Computed values

Formula & Symmetry & Theory & Result \\
\hline
antiperovskite Y$_{3}$SnC & - & r2SCAN & E_above_hull 0.0 meV atom⁻¹; cohesive energy 5.43 eV/atom; Fermi-level density of states 0.44 per eV per atom; γ$_{band}$ 5.15 mJ/(mol K²); density ρ 5.66 g cm⁻³; formation enthalpy with spin-orbit coupling -0.780 eV/atom \\
Ca$_{2}$MgPt$_{4}$Zn$_{3}$ & P-4m2 & r2SCAN & E_above_hull 54 meV atom⁻¹; cohesive energy 4.09 eV/atom; Fermi-level density of states 0.33 per eV per atom; γ$_{band}$ 7.7 mJ/(mol K²); density ρ 9.58 g cm⁻³; formation enthalpy with spin-orbit coupling -0.756 eV/atom \\
Sc$_{3}$AuC & Imma & r2SCAN & E_above_hull 0.0 meV atom⁻¹; cohesive energy 5.38 eV/atom; Fermi-level density of states 0.78 per eV per atom; γ$_{band}$ 9.20 mJ/(mol K²); density ρ 6.39 g cm⁻³; formation enthalpy with spin-orbit coupling -0.785 eV/atom \\
Sr5Ga5Bi & P-6m2 & r2SCAN & E_above_hull 69 meV atom⁻¹; cohesive energy 2.93 eV/atom; Fermi-level density of states 0.14 per eV per atom; γ$_{band}$ 3.6 mJ/(mol K²); density ρ 5.39 g cm⁻³; formation enthalpy with spin-orbit coupling -0.614 eV/atom \\
Y6SbP3Se2 & C2/m & r2SCAN & E_above_hull 20 meV atom⁻¹; cohesive energy 5.44 eV/atom; Fermi-level density of states 0.31 per eV per atom; γ$_{band}$ 8.8 mJ/(mol K²); density ρ 5.14 g cm⁻³; formation enthalpy with spin-orbit coupling -1.900 eV/atom \\
Hf$_{2}$Mn$_{3}$Ga & R-3m & r2SCAN & E_above_hull 14 meV atom⁻¹; cohesive energy 4.49 eV/atom; Fermi-level density of states 0.74 per eV per atom; γ$_{band}$ 10.50 mJ/(mol K²); density ρ 10.09 g cm⁻³; formation enthalpy with spin-orbit coupling -0.288 eV/atom \\
ScTe$_{5}$ & Cm & r²SCAN+rVV10 & E_above_hull 100 meV atom⁻¹; cohesive energy 3.29 eV/atom; Fermi-level density of states 0.24 per eV per atom; γ$_{band}$ 3.36 mJ/(mol K²); density ρ 6.24 g cm⁻³; formation enthalpy with spin-orbit coupling -0.499 eV/atom \\
Ni$_{2}$RhSb & P4/mmm & r2SCAN & E_above_hull 91 meV atom⁻¹; cohesive energy 4.49 eV/atom; Fermi-level density of states 0.52 per eV per atom; γ$_{band}$ 4.88 mJ/(mol K²); density ρ 10.53 g cm⁻³; formation enthalpy with spin-orbit coupling -0.166 eV/atom \\
TaNbCrMn & P4mm & r2SCAN & E_above_hull 96 meV atom⁻¹; cohesive energy 5.25 eV/atom; Fermi-level density of states 0.46 per eV per atom; γ$_{band}$ 4.40 mJ/(mol K²); density ρ 10.9 g cm⁻³; formation enthalpy with spin-orbit coupling 0.024 eV/atom \\
Zr$_{6}$IrPt & I4/mmm & r2SCAN & E_above_hull 84 meV atom⁻¹; cohesive energy 6.39 eV/atom; Fermi-level density of states 0.80 per eV per atom; γ$_{band}$ 15.12 mJ/(mol K²); density ρ 9.46 g cm⁻³; formation enthalpy with spin-orbit coupling -0.510 eV/atom \\
Sr$_{2}$Rh$_{3}$Ga$_{5}$ & Ibam & r2SCAN & E_above_hull 58 meV atom⁻¹; cohesive energy 4.08 eV/atom; Fermi-level density of states 0.50 per eV per atom; γ$_{band}$ 11.8 mJ/(mol K²); density ρ 7.22 g cm⁻³ \\
Sr$_{3}$Cu$_{4}$Zn$_{4}$ & C2/m & r2SCAN & E_above_hull 50 meV atom⁻¹; cohesive energy 2.58 eV/atom; Fermi-level density of states 0.52 per eV per atom; γ$_{band}$ 13.4 mJ/(mol K²); density ρ 5.46 g cm⁻³ \\
Ag$_{6}$Ga & R-3 & r2SCAN & E_above_hull 32 meV atom⁻¹; cohesive energy 2.84 eV/atom; Fermi-level density of states 0.28 per eV per atom; γ$_{band}$ 4.62 mJ/(mol K²); density ρ 9.89 g cm⁻³ \\
Cu$_{11}$As$_{3}$ & Amm2 & r2SCAN & E_above_hull 50 meV atom⁻¹; cohesive energy 3.63 eV/atom; Fermi-level density of states 0.19 per eV per atom; γ$_{band}$ 6.3 mJ/(mol K²); density ρ 8.71 g cm⁻³ \\
Ba4Mg6F19 & I23 & r2SCAN & E_above_hull 56 meV atom⁻¹; cohesive energy 5.08 eV/atom; Fermi-level density of states 0.11 per eV per atom; γ$_{band}$ 7.8 mJ/(mol K²); density ρ 4.15 g cm⁻³ \\
LaNi$_{4}$Ge$_{2}$ & I4/mcm & r2SCAN & E_above_hull 49 meV atom⁻¹; cohesive energy 4.79 eV/atom; Fermi-level density of states 0.55 per eV per atom; γ$_{band}$ 9.10 mJ/(mol K²); density ρ 8.41 g cm⁻³ \\
CrCo & Cm & r2SCAN & E_above_hull 240 meV atom⁻¹; cohesive energy 3.87 eV/atom; Fermi-level density of states 1.11 per eV per atom; γ$_{band}$ 5.22 mJ/(mol K²); density ρ 7.87 g cm⁻³ \\
Sc$_{5}$HfNi$_{6}$ & Immm & r2SCAN & E_above_hull 9 meV atom⁻¹; cohesive energy 5.00 eV/atom; Fermi-level density of states 0.73 per eV per atom; γ$_{band}$ 20.5 mJ/(mol K²); density ρ 6.68 g cm⁻³; formation enthalpy with spin-orbit coupling -0.464 eV/atom \\
BaPd$_{2}$Sb$_{2}$ & I4/mmm & r²SCAN+rVV10 & E_above_hull 20 meV atom⁻¹; cohesive energy 4.19 eV/atom; Fermi-level density of states 0.39 per eV per atom; γ$_{band}$ 4.65 mJ/(mol K²); density ρ 8.09 g cm⁻³; formation enthalpy with spin-orbit coupling -0.849 eV/atom \\
Au8Sn2Bi & C2/m & r2SCAN & E_above_hull 69 meV atom⁻¹; cohesive energy 3.27 eV/atom; Fermi-level density of states 0.37 per eV per atom; γ$_{band}$ 9.7 mJ/(mol K²); density ρ 14.63 g cm⁻³; formation enthalpy with spin-orbit coupling 0.031 eV/atom \\
Fe5Se4 & I4/m & r2SCAN & E_above_hull 100 meV atom⁻¹; cohesive energy 3.98 eV/atom; Fermi-level density of states 0.38 per eV per atom; γ$_{band}$ 8.10 mJ/(mol K²); density ρ 6.44 g cm⁻³ \\
Li$_{8}$YO$_{6}$ & R-3 & r2SCAN & E_above_hull 85 meV atom⁻¹; cohesive energy 4.41 eV/atom; Fermi-level density of states 0.52 per eV per atom; γ$_{band}$ 18.3 mJ/(mol K²); density ρ 2.81 g cm⁻³ \\
hexagonal CoNiP & P-62m & r2SCAN & E_above_hull 0.0 meV atom⁻¹; cohesive energy 4.76 eV/atom; Fermi-level density of states 0.28 per eV per atom; γ$_{band}$ 1.98 mJ/(mol K²); density ρ 7.81 g cm⁻³ \\
Ni$_{2}$FeSe$_{4}$ & C2/m & r2SCAN & E_above_hull 48 meV atom⁻¹; cohesive energy 3.78 eV/atom; Fermi-level density of states 0.44 per eV per atom; γ$_{band}$ 7.28 mJ/(mol K²); density ρ 6.50 g cm⁻³ \\
Ca5Pd6Si6 & Im-3m & r2SCAN & E_above_hull 0.0 meV atom⁻¹; cohesive energy 4.54 eV/atom; Fermi-level density of states 0.32 per eV per atom; γ$_{band}$ 12.8 mJ/(mol K²); density ρ 5.11 g cm⁻³ \\
Sc$_{2}$Pt$_{2}$Bi & P4/mbm & r2SCAN & E_above_hull 94 meV atom⁻¹; cohesive energy 5.41 eV/atom; Fermi-level density of states 0.46 per eV per atom; γ$_{band}$ 5.40 mJ/(mol K²); density ρ 11.53 g cm⁻³; formation enthalpy with spin-orbit coupling -1.015 eV/atom \\
La$_{2}$IrAu & R-3m & r2SCAN & E_above_hull 39 meV atom⁻¹; cohesive energy 5.46 eV/atom; Fermi-level density of states 0.41 per eV per atom; γ$_{band}$ 3.84 mJ/(mol K²); density ρ 9.89 g cm⁻³; formation enthalpy with spin-orbit coupling -0.823 eV/atom \\
Ni$_{6}$Pd$_{5}$Pt & Immm & r2SCAN & E_above_hull 48 meV atom⁻¹; cohesive energy 4.50 eV/atom; Fermi-level density of states 1.23 per eV per atom; γ$_{band}$ 34.7 mJ/(mol K²); density ρ 11.54 g cm⁻³; formation enthalpy with spin-orbit coupling 0.007 eV/atom \\
Nb$_{7}$Te$_{12}$ & C2/m & r²SCAN+rVV10 & E_above_hull 15 meV atom⁻¹; cohesive energy 4.61 eV/atom; Fermi-level density of states 0.53 per eV per atom; γ$_{band}$ 23.6 mJ/(mol K²); density ρ 7.24 g cm⁻³; formation enthalpy with spin-orbit coupling -0.531 eV/atom \\
CaW$_{2}$Si$_{2}$C & P4/mmm & r2SCAN & E_above_hull 87 meV atom⁻¹; cohesive energy 6.08 eV/atom; Fermi-level density of states 0.42 per eV per atom; γ$_{band}$ 5.88 mJ/(mol K²); density ρ 8.30 g cm⁻³; formation enthalpy with spin-orbit coupling -0.243 eV/atom \\
Sr2AmRuO6 & P21/c & r2SCAN & E_above_hull 8 meV atom⁻¹; cohesive energy 5.49 eV/atom; Fermi-level density of states 0.09 per eV per atom; γ$_{band}$ 2.2 mJ/(mol K²); density ρ 7.36 g cm⁻³; formation enthalpy with spin-orbit coupling -2.607 eV/atom \\
Sc6MgSn & P4/mmm & r2SCAN & E_above_hull 34 meV atom⁻¹; cohesive energy 3.87 eV/atom; Fermi-level density of states 0.75 per eV per atom; γ$_{band}$ 14.08 mJ/(mol K²); density ρ 3.63 g cm⁻³; formation enthalpy with spin-orbit coupling -0.231 eV/atom \\